Task: estimate the CHGNet 0.3.0+D3(BJ) (machine-learned potential) result for Cd₃Hg₂Se₅ (I-4m2).
Answer: unit cell volume (20 atoms) 583.1 Å³

Q: What does HSE06 give for SrMoO4 (P21/c)?
A: The unit cell volume (Z = 4) is 379.4 Å³.